Task: estimate the r2SCAN, harmonic result for hexagonal Ni3 Sc1 Si2 (space group P6/mmm, no. 191).
Answer: ratio of the lowest phonon gap's upper edge to its lower (1 if there is no gap) by r2SCAN 1.18, zero-point energy by r2SCAN 44.7 meV per atom and vibrational entropy at 298 K by r2SCAN 153.6 J/(mol K)

Q: What does r2SCAN, harmonic give for orthorhombic Au1 N4 Pd1 Re2 (space group Pmma, no. 51)?
A: The ratio of the lowest phonon gap's upper edge to its lower (1 if there is no gap) by r2SCAN is 1.88, the zero-point energy by r2SCAN is 77.5 meV per atom and the vibrational entropy at 298 K by r2SCAN is 145.6 J/(mol K).